| Formula | Symmetry | Functional | Conventional cell volume (16 atoms) [Å³] |
|---|---|---|---|
| cubic ReW3 | Fm-3m | DFT-PBEsol | 246.6 |